Simulation summary

We ran r2SCAN meta-GGA on La₄BC₅ in Cmmm and found that its magnetic moment is 0.00 μB per formula unit. When Sc₆PtBi₂ intermetallic in P-62m is calculated with r2SCAN meta-GGA, the magnetic moment is 4.22 μB per formula unit. We ran HSE06 hybrid DFT on Fe₃Ni₃Pt₈In₂ intermetallic in Fmm2 (remark: another spin order may be lower) and found that its magnetic moment is 15.24 μB per formula unit. We ran r2SCAN meta-GGA on Gd₃Ag₇In₂ intermetallic in I4/mmm and found that its magnetic moment is 7.23 μB per formula unit. We ran r2SCAN meta-GGA on ZnSnSb2 in I-42d and found that its magnetic moment is 0.00 μB per formula unit. When GeVTe3 in R-3 is calculated with rVV10 (remark: other calculations of this phase find no net moment), the magnetic moment is 2.02 μB per formula unit. We ran r2SCAN meta-GGA on LuNi₄Au intermetallic in F-43m and found that its magnetic moment is 1.29 μB per formula unit. When delafossite CoPdO₂ in R-3m is calculated with r2SCAN+U, the magnetic moment is 0.00 μB per formula unit. We ran DFT (PBE) on PtNi2 in P21/m and found that its magnetic moment is 1.76 μB per formula unit. When the cesium silver chloride CsAgCl₂ in Cmcm is calculated with DFT (PBE), the magnetic moment is 0.00 μB per formula unit. When SiS in Cmc2₁ is calculated with optB86b-vdW, the magnetic moment is 0.00 μB per formula unit. When the tin molybdenum oxide Sn₂Mo₃O₈ in Cm is calculated with r2SCAN+rVV10, the magnetic moment is 0.00 μB per formula unit. We ran r2SCAN+rVV10 on TeO₃ in R-3c and found that its magnetic moment is 0.00 μB per formula unit. When the vanadium germanide V₅Ge in P4₂/mmc is calculated with r2SCAN meta-GGA (remark: the magnetic order is undecided), the magnetic moment is 0.28 μB per formula unit. We ran r2SCAN meta-GGA on the potassium gold selenide KAu₃Se₂ in C2/m and found that its magnetic moment is 0.00 μB per formula unit. We ran r2SCAN+rVV10 on Tl2NbBr4Cl2 in C2/m and found that its magnetic moment is 0.00 μB per formula unit.